Task: estimate the anisotropic Eliashberg theory in r2SCAN result for Ti2GaN (titanium gallium nitride) in P63/mmc, no. 194.
Answer: anisotropic Eliashberg Tc with the r2SCAN functional (incl. SOC correction, if any) 0.0 K

Q: What does anisotropic Eliashberg theory in r2SCAN give for ZrNb5C6 in C2/m?
A: The anisotropic Eliashberg Tc with the r2SCAN functional (incl. SOC correction, if any) is 12.1 K.